{"compound": "Ba2BiAlTe3Se2", "space_group": "Pnma, #62", "system": "pair: Se Te", "method": "a learned potential, in random cells that it relaxed and DFT didn't", "chemical ordering energy from an ML potential on its own optimized structures, without DFT reoptimization [meV per atom]": 16}